Simulation summary

[MACE-MPA-0 (machine-learned potential)] monoclinic PbSi5C5Sn (Cm): unit cell volume = 366.8 Å³, number of formula units Z = 2, volume per atom = 15.28 Å³
[HSE06] InGa2AlN2P2 (Pm): cell volume (8 atoms) = 130.9 Å³, volume per atom = 16.36 Å³
[r²SCAN+rVV10] monoclinic (NO)(PF6) (Cc): volume of the conventional unit cell = 411.5 Å³, number of formula units Z = 4
[r2SCAN] hexagonal InGeSb (P63mc): volume of the unit cell (6 atoms) = 159.5 Å³
[r2SCAN] monoclinic Co3IrGe4 (C2/m): unit-cell volume (16 atoms) = 220.2 Å³
[r2SCAN] tetragonal Cs2AgAuCl6 (I4/mmm): unit cell volume (Z = 2) = 591.8 Å³
[SG4] tetragonal PbLaN (P4/nmm): conventional cell volume = 148.6 Å³, number of formula units Z = 2
[r²SCAN+rVV10] trigonal K2W4O13 (P-3): volume of the conventional unit cell (57 atoms) = 815.7 Å³, volume per atom = 14.31 Å³
[PBE] monoclinic InGa3Al2N6 (Cm): unit cell volume (24 atoms) = 288.7 Å³
[GFN1-xTB (tight binding)] hexagonal W2S3Se (P-6m2): cell volume V = 209.4 Å³, number of formula units Z = 2, volume per atom = 17.45 Å³
[HSE06] monoclinic Y4GaAlN6 (C2/m): cell volume V = 306.6 Å³, number of formula units Z = 2
[r2SCAN] triclinic Zn6STe5 (P1): cell volume (Z = 1) = 322.3 Å³
[r2SCAN] Rh2CdGe (I4/mmm): unit cell volume = 240.5 Å³, number of atoms in the cell = 16
[r2SCAN] tetragonal Pd5SnBi (P4/mmm): volume of the conventional unit cell (7 atoms) = 126.1 Å³, volume per atom = 18.01 Å³
[HSE06] monoclinic La2Fe2Si2C (C2/m): cell volume (14 atoms) = 243.4 Å³
[PET-MAD-S 1.6+D3(BJ) (machine-learned potential)] rhombohedral TlGa3AlN5 (R3m): unit-cell volume (hexagonal axes) = 364.3 Å³, number of atoms in the cell = 30